Computed values

## Hf4TiC5 (I4/m), (001) surface
r2SCAN results
work function: 4.21 eV

## Zr6CuBi2 (P-62m, hexagonal), (10-10) facet, top layer Zr, then Bi
r2SCAN results
work function: 3.79 eV

## Ti4NiC2 (Cmcm, orthorhombic), (010) facet, top layer Ti, then Ni
r2SCAN results
work function: 3.50 eV

## Ta3Ru5B2 (P4/mbm, tetragonal), (110) facet, top layer 2 Ru, then Ta2Ru2B2
r2SCAN results
work function: 4.01 eV

## SrPtGa3 (Cmcm, orthorhombic), (100) facet, 6.3 Å film
HSE06 results
work function: 3.97 eV

## Zr3N2 (R-3c), (11-20) surface
r2SCAN+rVV10 results
work function: 3.44 eV

## WC-type MoP, (10-11) facet, top layer Mo, then P
r2SCAN results
work function: 4.33 eV

## Pd2Si (Fm-3m, cubic), (111) facet, 13.1 Å film
vdW-DF3-opt2 results
work function: 4.76 eV
observed: Pd2Si (P-62m): work function 5.1 eV (approximate mid-value of reported values)

## Co3CuAl4 (P4/mmm), (110) surface, 10.0 Å film
PBEsol results
work function: 4.89 eV

## Ti5VRh6 (Immm, orthorhombic), (001) facet, 18.1 Å film
r2SCAN results
work function: 4.34 eV

## Sc7Pd2Se2 (Imm2), (100) surface, ending in Sc7Pd2Se2 over Sc7Pd2Se2
r2SCAN results
work function: 3.21 eV

## Ta2VRh (Fm-3m, cubic), (211) facet
r2SCAN results
work function: 4.00 eV

## Ni2CuZn3 (P4/mmm, tetragonal), (101) facet, top layer NiZn, then CuZn
r2SCAN results
work function: 4.10 eV

## A15 Nb3Os (Pm-3n), (221) surface
r2SCAN results
work function: 3.77 eV

## LaRh2Si2N (I4/mmm, tetragonal), (101) facet, top layer Rh, then Si
r2SCAN results
work function: 4.71 eV

## CoCuGa2 (Fm-3m, cubic), (331) facet
r2SCAN results
work function: 4.57 eV

## Ba2Ru3O9 (I23), (110) surface, ending in O over BaRuO4
r2SCAN results
work function: 4.11 eV

## ScGa2 (Imma, orthorhombic), (001) facet, top layer 2 Ga, then Sc
r2SCAN results
work function: 4.47 eV

## Sr2Au3GaAl4 (P-4m2), (001) surface, ending in half a plane of Sr over Al
r2SCAN results
work function: 2.68 eV

## Mg2RhZn (Cmcm, orthorhombic), (110) facet, top layer Mg, then Rh
r2SCAN results
work function: 3.46 eV

## Sc2SnSbTe2 (P-4m2, tetragonal), (111) facet
r2SCAN+rVV10 results
work function: 4.03 eV

## La4Ag3Sn (I4/mmm, tetragonal), (100) facet, 13.5 Å film
HSE06 results
work function: 3.11 eV

## PtNi3Si4 (P21/m, monoclinic), (010) facet, 8.5 Å film
r2SCAN-L results
work function: 4.72 eV

## TiTa2W8, (001)-oriented film, about 14 Å thick (on the ordered crystal's own axes)
HSEsol results
work function: 4.02 eV